First-principles data

r2SCAN+rVV10 predicts that Cd2TeSe (P-4m2, No. 115) (calculated at 300 K) has a lattice component of thermal conductivity (κl) of 3.6 W m⁻¹ K⁻¹, a monoisotopic lattice thermal conductivity of 3.6 W m⁻¹ K⁻¹, a lattice thermal conductivity at a grain size of 100 nm of 2.0 W m⁻¹ K⁻¹, a lattice contribution to the thermal diffusivity of 2.8 mm²/s, an isochoric heat capacity Cv of 1.28 MJ/(m³ K) and a heat-capacity-weighted anharmonic linewidth-to-frequency ratio in percent of 3.1.

DFT-r2SCAN predicts that Ba3MgPt2O9 (P63/mmc, No. 194) (calculated at 600 K) (remark: metallic, and in good metals electrons carry most of the heat; the lattice part leaves out scattering by electrons, so may be too high) has a lattice component of thermal conductivity (κl) of 1.7 W m⁻¹ K⁻¹, a monoisotopic lattice thermal conductivity of 1.7 W m⁻¹ K⁻¹, a lattice thermal conductivity at a grain size of 100 nm of 1.4 W m⁻¹ K⁻¹, a lattice contribution to the thermal diffusivity of 0.58 mm²/s, an isochoric heat capacity Cv of 2.83 MJ/(m³ K) and a heat-capacity-weighted anharmonic linewidth-to-frequency ratio in percent of 5.8.